CsSeS2 in C2/c by r2SCAN+rVV10 → volume of the conventional unit cell 569.6 Å³, number of formula units Z 4